DFT results

PtTe2 (0001) (P-3m1) on Y2O3 (110) (Ia-3)
functional: r²SCAN+rVV10 with HSE06 band edges
remark: this method failed a lab check: a barrier's change between two metals on one substrate
n-type Schottky barrier: 3.44 eV
p-type Schottky barrier: 2.24 eV

orthorhombic TeF4 (space group P212121)
functional: r²SCAN+rVV10 shifted to the HSE06 gap
energy at which direct absorption first reaches 1 per micrometre: 5.88 eV
computed absorption edge offset above Eg: 0.01 eV
energy at which direct absorption first reaches 10 per micrometre: 6.08 eV
direct absorption coefficient at 589 nm: 0.00 per μm
η_max of an ideal 0.5 μm thick solar cell (direct transitions only): 0.0 %